First-principles data

Cd2OS (Pnma) by r²SCAN+rVV10 (remark: doubtful: it relaxed to a cell whose proportions differ from the given one's by over 8%) -> unit cell volume 292.3 Å³, number of formula units Z 4
CuAgCdGeS2Te2 (C2) by HSE06 -> unit cell volume 413.1 Å³, number of atoms in the cell 16
K2NaLiZn2Se4 (C222) by PBEsol -> unit-cell volume 477.1 Å³, number of formula units Z 2
BaAuCu2 (R-3m) by PBEsol -> cell volume V (hexagonal axes) 268.0 Å³, number of formula units Z 3, volume per atom 22.33 Å³
half-Heusler HfCoAs by r2SCAN -> unit cell volume 192.0 Å³, number of atoms in the cell 12
K2CaC2O6 (R-3m) by PBEsol+D3 -> unit cell volume (hexagonal axes, Z = 3) 439.6 Å³, volume per atom 13.32 Å³
SnSi2Ge3 (Cm) by PBEsol -> unit cell volume 281.5 Å³, number of formula units Z 2
ScIn2Al2N5 (C2/m) by LDA -> unit-cell volume 209.2 Å³, number of formula units Z 2, volume per atom 10.46 Å³
SrBC2Br (P21) by r2SCAN -> unit cell volume (Z = 4) 333.8 Å³
KLiTlSb (R3m) by HSE06 -> volume of the unit cell (hexagonal axes) 395.3 Å³, number of atoms in the cell 12
BaAg3Ga (I4mm) by HSE06 -> unit cell volume (Z = 2) 248.0 Å³, volume per atom 24.80 Å³
hcp Co by r2SCAN -> cell volume V (2 atoms) 21.18 Å³, volume per atom 10.59 Å³
Y2In2BN5 (R-3m) by HSE06 -> unit-cell volume (hexagonal axes) 353.7 Å³, number of formula units Z 3, volume per atom 11.79 Å³
Sc3YIn2Ga3N9 (P31m) by PBEsol -> conventional cell volume 202.3 Å³, number of atoms in the cell 18, volume per atom 11.24 Å³
Cu3Mn4O12 (Im-3) by r²SCAN+U -> conventional cell volume 360.6 Å³, number of atoms in the cell 38
WNbGeSi3 (Cm) by PET-OMAD-S (machine-learned potential) -> unit cell volume (12 atoms) 171.1 Å³